Mg$_{4}$VO$_{5}$ in R$\bar{3}$m, rhombohedral, temperature: 300 by r2SCAN+U -> four-phonon contribution to the total scattering rate of heat-carrying phonons at 300 K (BTE, r2SCAN+U) 10.2 %, r2SCAN+U BTE phonon MFP at 50% thermal conductivity accumulation at 300 K 26.4 nm, gain in phonon thermal conductivity at 300 K with a single isotope per element (r2SCAN with a Hubbard U) 9.4 %